Within rSCAN, V3Ta2NbC6 [P-3m1] is found to have a unit-cell volume of 120.8 Å³ and a number of atoms in the cell of 12. Within r2SCAN+D3, helvite (Be3Mn4Si3O12S) (remark: D3 may have made this false) is found to have a unit-cell volume (46 atoms) of 557.5 Å³. Within DFT (LDA), Sb1 Te2 Y3 [No. 164] is found to have a unit-cell volume (6 atoms) of 165.3 Å³. Bi1 In1 Se1 Te2 [No. 160] was studied in r2SCAN+rVV10+SOC, where its unit-cell volume (hexagonal axes) equals 464.8 Å³, its number of formula units Z equals 3 and its volume per atom equals 30.99 Å³. Hf2RhCu3Al2 [P3m1] was studied in PET-OMat-S (machine-learned potential), where its unit-cell volume (8 atoms) equals 124.8 Å³. Within DFT-PBEsol, Ti3ReCo2 [P4/mmm] is found to have a unit-cell volume of 80.38 Å³, a number of atoms in the cell of 6 and a volume per atom of 13.40 Å³. Within DFT-PBEsol, La4 O2 S1 Se3 [No. 26] is found to have a unit-cell volume of 484.3 Å³ and a number of formula units Z of 2. Cu1 Ga1 S1 Se1 [No. 9] was studied in DFT (r2SCAN), where its unit-cell volume (Z = 4) equals 322.1 Å³.